Computed values

With DFT (r2SCAN), we obtain for Ni3Bi2Te2 (C2/m) a conventional cell volume of 292.5 Å³ and a number of formula units Z of 2.